Calculated properties

Task: estimate the r2SCAN result for Ga₂NiMg₈ [No. 12].
Answer: unit cell volume (22 atoms) 424.8 Å³

Q: What does r2SCAN give for germanium tetrahydride [No. 63]?
A: The unit cell volume is 176.3 Å³ and the number of formula units Z is 4.

Task: estimate the LDA result for mercuric telluride [No. 216].
Answer: unit cell volume (Z = 4) 271.4 Å³ and volume per atom 33.92 Å³

Task: estimate the PET-OMat-S (machine-learned potential) result for AuIrHf₄ [No. 123].
Answer: unit cell volume 118.5 Å³, number of formula units Z 1 and volume per atom 19.75 Å³

Q: What does PBE+U give for MnAgGe₂O₆ [No. 3]?
A: The unit cell volume (10 atoms) is 161.8 Å³.

Q: What does MACE-MPA-0 (machine-learned potential) give for InBN₂ [No. 156]?
A: The unit cell volume is 42.49 Å³, the number of formula units Z is 1 and the volume per atom is 10.62 Å³.

Q: What does r2SCAN give for platinum monogermanide [No. 20]?
A: The unit cell volume (24 atoms) is 410.4 Å³.

Task: estimate the r2SCAN result for Ta₃FeN₆ [No. 8].
Answer: unit cell volume (140 atoms) 1722 Å³

Q: What does TM give for TaSi₂C₃ [No. 156]?
A: The unit cell volume (6 atoms) is 69.05 Å³ and the volume per atom is 11.51 Å³.

Task: estimate the HSE06 result for Mg2Mn3O8 [R-3m].
Answer: unit cell volume (hexagonal axes) 392.0 Å³ and number of atoms in the cell 39

Task: estimate the r2SCAN result for MoB [I41/amd].
Answer: unit cell volume (Z = 8) 164.8 Å³

Q: What does r2SCAN give for ZnAuPdCa [No. 160]?
A: The unit cell volume (hexagonal axes) is 245.5 Å³, the number of atoms in the cell is 12 and the volume per atom is 20.45 Å³.

Q: What does r2SCAN+rVV10 give for Mg₈K₉Sb₇O₃₀ [No. 8]?
A: The unit cell volume (Z = 2) is 1547 Å³.

Q: What does MACE-MPA-0 (machine-learned potential) give for CSi3O8 [P3m1]?
A: The unit cell volume is 183.9 Å³ and the number of atoms in the cell is 12.

Q: What does PBEsol give for CuAu₂FrSe₂ [No. 12]?
A: The unit cell volume is 368.7 Å³, the number of formula units Z is 2 and the volume per atom is 30.73 Å³.

Q: What does HSE06 give for ScGaAl8N10 [C2/m]?
A: The unit cell volume is 346.4 Å³, the number of formula units Z is 2 and the volume per atom is 8.659 Å³.

Task: estimate the HSE06 result for SnWS₂Te₂ [No. 5].
Answer: unit cell volume 494.8 Å³, number of atoms in the cell 12 and volume per atom 41.23 Å³

Q: What does r2SCAN give for InScN₂ [No. 25]?
A: The unit cell volume (12 atoms) is 144.2 Å³.

Q: What does r2SCAN give for Ta4W2C5 [C2/m]?
A: The unit cell volume is 253.9 Å³ and the number of formula units Z is 2.

Q: What does SevenNet-l3i5 (machine-learned potential) give for NiCu5Sn2 [Pmm2]?
A: The unit cell volume (8 atoms) is 113.0 Å³.

Task: estimate the PBEsol result for PdAl2 [Fm-3m].
Answer: unit cell volume (12 atoms) 204.2 Å³

Task: estimate the PET-OMat-S (machine-learned potential) result for LiK₅Se₃ [No. 189].
Answer: unit cell volume (9 atoms) 327.9 Å³

Task: estimate the BEEF-vdW result for Ir2PtNiAl2 [P4mm].
Answer: unit cell volume (6 atoms) 82.56 Å³

Task: estimate the r2SCAN result for TiCoScSi₂ [No. 12].
Answer: unit cell volume 296.2 Å³, number of atoms in the cell 20 and volume per atom 14.81 Å³

Q: What does PBEsol give for SnSi4C3Ge2 [R3m]?
A: The unit cell volume (hexagonal axes) is 456.5 Å³ and the number of formula units Z is 3.

Task: estimate the PET-OMat-S (machine-learned potential) result for Co₂MgCaSi₂ [No. 164].
Answer: unit cell volume (6 atoms) 97.51 Å³

Task: estimate the r2SCAN result for RhGa₁₅ON₁₅ [No. 8].
Answer: unit cell volume 739.8 Å³, number of formula units Z 2 and volume per atom 11.56 Å³

Task: estimate the PET-OMat-S (machine-learned potential) result for kesterite SnAg₂CdS₄.
Answer: unit cell volume 403.8 Å³, number of atoms in the cell 16 and volume per atom 25.24 Å³

Q: What does r2SCAN give for pyrite-type NiS2 [Pa-3]?
A: The unit cell volume (12 atoms) is 184.7 Å³.

Q: What does HSE06 give for In₂Cu₂STe₃ [No. 5]?
A: The unit cell volume is 449.2 Å³ and the number of atoms in the cell is 16.

Task: estimate the AM05 result for strontium orthosilicate [No. 70].
Answer: unit cell volume 846.1 Å³, number of atoms in the cell 56 and volume per atom 15.11 Å³

Q: What does PBEsol give for TaMoCo2 [Cmmm]?
A: The unit cell volume is 104.4 Å³ and the number of atoms in the cell is 8.